Computed values

crystal  space group  theory  remark  result
Pb2HfZrO6  R3  r2SCAN  -  total spin moment per formula unit 0.00 μB
tetragonal silicon disulfide  I-42d  HSE06  -  magnetic moment 0.00 μB per formula unit
orthorhombic VSnS3Se  Ima2  HSE06  another spin order may be lower  net magnetic moment 0.99 μB per formula unit
rhombohedral lanthanum chromium borate  R32  r²SCAN+U  the magnetic order is undecided  net moment per formula unit 9.0 μB
rhombohedral scandium aluminate  R-3  PBE  -  magnetic moment per formula unit 0.00 μB
tetragonal In2VCl5Br  I4mm  vdW-DF2  another spin order may be lower  net magnetic moment 1.02 μB per formula unit
orthorhombic Fe-In compound FeIn  Cmmm  r2SCAN  another spin order may be lower  total magnetic moment 2.41 μB per formula unit
trigonal magnesium titanium oxide Mg2TiO3  P-3m1  r²SCAN+U  -  total spin moment 0.00 μB/formula unit
KLiBe2As2  P63/mmc  r2SCAN  -  magnetic moment per formula unit 0.00 μB
ZrO2(NO2)  Pmmn  r²SCAN+rVV10  -  M_tot per f.u. 0.00 μB
monoclinic MnTiI2Cl2  C2/c  r²SCAN+U+rVV10  the magnetic order is undecided  total magnetic moment per formula unit 0.00 μB
NiAg3  P4/nmm  WC  -  total spin moment 0.39 μB per formula unit
monoclinic hafnium zirconium tin oxide HfZrSn2O6  P21/c  r²SCAN+rVV10  -  net magnetic moment 0.00 μB/formula unit
PdFePtNi  Pmmm  r2SCAN  -  total magnetic moment per formula unit 5.13 μB
Li4GeRuO6  C2  r2SCAN  -  total magnetic moment per formula unit 2.00 μB
alpha-rubidium azide  -  r²SCAN+rVV10  -  magnetic moment 0.00 μB/formula unit